Computed values

1. Ca3SbP [#221]: AFQMC on the volume (with the RPA's size correction and r²SCAN+rVV10's curve) AFQMC atomic volume 30.93 A^3/atom, bulk modulus K calculated with AFQMC 41 GPa